Simulation summary

compound; space group; system; functional; mean surface energy [J/m²]; mean tensile surface stress averaged over directions [N/m]
SnCu2O3; Imm2; (132) face, terminated by SnO (out of SnO2) over CuO and, on the other side, terminated by O (out of SnO2) over Cu; r2SCAN meta-GGA; 0.33; 0.7